r²SCAN+U gives monoclinic Ac$_2$FeRhO$_6$ (actinium iron rhodium oxide) (P2$_1$/c) a max. atomic-sphere spin moment m$_s$ of 3.91 Bohr magnetons and an energy by which the best altermagnetic configuration is favored over the best non-altermagnetic one of -29 meV per magnetic atom.

r2SCAN gives CaP2S6 (C2/c) an average electron effective mass of 1.80 m_0.

r2SCAN predicts that orthorhombic CaNi$_2$P$_4$ (calcium nickel phosphide) (Fddd) has an absorptive part of the interband relative permittivity at 3 eV of 12 and an absorptive part of the interband relative permittivity at 5 eV of 7.9.

r2SCAN gives rhombohedral intermetallic La$_2$Zr$_3$Zn$_2$ (R3m) an unscreened free-electron (Drude) plasma energy of 1.90 eV, a minimum unscreened plasma energy over polarizations of 1.21 eV, a lowest bulk plasmon energy of 12.93 eV, a plasmonic FOM (−Re ε/Im ε) at 633 nm of 0.11, a solar-weighted absorptance of an optically thick sample of 37 % and a T$_{lum}$ (film thickness 10 nm) of 18 %.